At the G0W0@r2SCAN, before the exciton level, double perovskite Ba2ScNbO6 in Fm-3m shows a theoretical G0W0 band gap without excitonic effects of 4.64 eV.